Computed values

According to r2SCAN+rVV10 with HSE06 band edges, the single-layer h-BN/tantalum disulfide interface has an electron injection barrier of 4.925 eV and a hole injection barrier of 0.695 eV.
According to r2SCAN+rVV10, Pb5Bi2Te2Se6 in P-3m1 has a hull distance of 0.0 meV atom⁻¹, an E_coh of 3.35 eV atom⁻¹, a ρ_calc of 7.98 g cm⁻³ and a formation energy with SOC of -0.463 eV atom⁻¹.
According to r2SCAN+rVV10, TaSe3 in P21/m (temp. 300 K) has a median group speed of heat-carrying modes in the direction of poorest heat conduction of 1.1 km/s and a median heat-carrier lifetime in the least thermally conductive direction of 83 ps.
At the r2SCAN level, Ca12Pd6Sn in Im-3 shows a μ0M of 0.028 T and a spin polarization of the density of states at the Fermi level of -22 %.
According to r2SCAN+rVV10, Ge35Te30S35 glass (at.%) (remark: a learned potential made the glass) has a volumetric mass density of 4.186 g cm⁻³, a Young's modulus of 20.880 GPa, a mean coordination of 2.710, an avg. bond length of 2.440 Å and a ΔE_form of -0.113 eV atom⁻¹.
According to HSE06, Sn substituting for In (next to 2 P and 2 Sb) in In2Ga3P2Sb3 in Cm (1 in 6) has a calculated width of the largest electronic gap close to EF of 0.407 eV and a calculated HOMO-LUMO energy gap ΔEHL of 0.000 eV.
According to r2SCAN, amorphous Hf70Ta16Si14 oxide (remark: a learned potential made the glass) has a static k value of 15.169.
According to r2SCAN, Ra6Ru3O12Cl2 in P-3m1 has a hull distance of 7 meV atom⁻¹, an E_coh of 5.04 eV atom⁻¹, a ρ_calc of 6.76 g cm⁻³ and a formation energy with SOC of -2.244 eV atom⁻¹.